Task: estimate the hybrid DFT (HSE06) result for CrB-type NbB in Cmcm (+4.5% shear strain between [001] and [010]).
Answer: lowest zone-center optical phonon frequency (negative if imaginary) 220.9 cm^-1

Q: What does hybrid DFT (HSE06) give for Br₃PSr₃ in Pm3̄m?
A: The lowest zone-center optical phonon frequency (negative if imaginary) is 32.37 cm^-1.